Computed values

| crystal | symmetry | case | lab value | theory | remark | result |
|---|---|---|---|---|---|---|
| SrScPd2Al | I-4m2 | - | - | r²SCAN | - | Sr 4d PDOS at EF (states/eV/Sr atom) 0.56; Sc 3d PDOS at EF (states/eV/Sc atom) 0.84; Pd 4d PDOS at EF (states/eV/Pd atom) 0.18; Al 3p PDOS at EF (states/eV/Al atom) 0.76 |
| matlockite-type CaHBr | - | - | - | r2SCAN+rVV10 | - | CBM effective mass 0.75 m₀ |
| MoCo3Si5 | P3m1 | - | - | PET-OMat-S (machine-learned potential) | - | formation energy -0.38 eV atom⁻¹ |
| ScNi2Pt2Au | Imm2, no. 44 | - | - | HSE06 | - | D(E) averaged from about 0.2 eV below to about 0.2 eV above EF 0.415 states/eV per atom |
| YMn2AlO2(BO3)2 | Pc | - | - | r2SCAN+U | - | CBM effective mass 0.52 m₀ |
| CdSe | R3m | -1% uniaxial strain along [1-100] | unstrained CdSe (α, P63mc): band gap = 1.74 eV (298 K) | optB88-vdW | - | theoretical lowest direct band-gap energy E_dir 0.463 eV |
| Na2AuZn3 | R-3m, no. 166 | - | - | r²SCAN | - | density of states at the Fermi level 0.45 per eV per atom |
| RbCsMgCl4 | I4mm | - | - | BLYP | doubtful: it includes the strain energy of another functional's geometry | formation energy -2.03 eV atom⁻¹ |
| InGaPSb | Pmm2, no. 25 | - | - | GGA-PBEsol | - | lowest zone-center optical phonon frequency (negative if imaginary) 28.76 cm-1 |
| CaBi2B4O10 | P-1, no. 2 | positive charge carriers (holes) | - | r2SCAN with spin–orbit coupling | - | absolute Seebeck coefficient S(T = 300 K) at doping level N = 1e+18 cm⁻³ 705 μV K⁻¹; absolute Seebeck coefficient S(T = 300 K) at doping level N = 1e+19 cm⁻³ 507 μV K⁻¹; absolute Seebeck coefficient S(T = 300 K) at doping level N = 1e+20 cm⁻³ 309 μV K⁻¹; absolute Seebeck coefficient S(T = 300 K) at doping level N = 1e+21 cm⁻³ 109 μV K⁻¹ |
| YAgAu4Al2 | R-3m, no. 166 | - | - | r²SCAN | - | R at λ = 450 nm 51 %; R at λ = 550 nm 67 %; R at λ = 633 nm 74 %; R at λ = 650 nm 76 % |
| Mo3MnC | P4/nmm, no. 129 | - | - | r²SCAN | - | atomic volume 13.3 Å³ per atom |
| C14H9Cl2NO5 | P-1, no. 2 | - | - | r2SCAN with spin–orbit coupling | - | VB spin splitting 0.00 meV; coefficient α of the SOC-induced valence-band spin splitting 0.00 eV Å; conduction-band spin splitting 0.00 meV; spin-splitting parameter α of the conduction band 0.00 eV Å |
| YMn3Al4O12 | Im-3, no. 204 | - | - | r2SCAN+U | - | position of the highest-frequency peak in the oxygen NQR spectrum 0.705 MHz |
| amorphous Si73Y11Al10Mg6 oxynitride with 20% N | - | - | - | r2SCAN+rVV10 | a learned potential made the glass | high-frequency dielectric constant ε∞ 2.86; εs 7.39 |
| Ca2RuN2 | I4/mmm | on the lattice of Ba2RuN2 | - | GGA-PBEsol | - | theoretical electronic band gap 0.00 eV |